Q: What does r2SCAN meta-GGA give for Hf2AlN MAX phase (space group P63/mmc)?
A: The plasma energy ħω_p is 4.4 eV, the Fermi-surface rms of the electron group velocity is 0.60 ×10⁶ m/s, the D(E_F) including both spins is 0.33 per eV per atom, the λ_ep is 0.33, the transport electron-phonon coupling constant is 0.34 and the phonon energy at which the cumulative transport electron-phonon coupling reaches half its total is 21 meV.

Q: What does DFT (PBEsol) give for orthorhombic MnFeP (space group Pnma)?
A: The plasma frequency of the majority-spin carriers is 1.7 eV, the Fermi-level DOS of majority-spin electrons is 0.31 per eV per atom, the λ (majority spin) is 0.28, the transport e-ph coupling strength of majority-spin electrons is 0.30, the minority-spin plasma energy is 1.3 eV and the minority-spin electron-phonon coupling constant λ is 0.46.